HISS predicts that ZnTiF6 [Fm-3m] has a unit cell volume of 465.8 Å³ and a number of formula units Z of 4. r2SCAN predicts that Ta3Au2N [P4132] has a cell volume V (Z = 4) of 357.1 Å³. revPBE predicts that NaBrO3 [P213] has a cell volume V (20 atoms) of 347.6 Å³. vdW-DF2 gives NbSnS4 [C2/m] a volume of the unit cell (Z = 2) of 293.9 Å³. r2SCAN gives Ti7Ni [Im-3m] a unit cell volume (16 atoms) of 256.3 Å³ and a volume per atom of 16.02 Å³. r2SCAN gives Cs3AuTe2 [R-3c] a cell volume (hexagonal axes) of 1897 Å³, a number of atoms in the cell of 36 and a volume per atom of 52.70 Å³. r2SCAN+rVV10 gives TaTi2Se6 [C2/m] a unit-cell volume (18 atoms) of 398.2 Å³. PET-OMat-S (machine-learned potential) predicts that Al2Fe3Ge [R-3m] (remark: not the ground state) has a volume of the conventional unit cell (hexagonal axes) of 235.9 Å³ and a number of formula units Z of 3.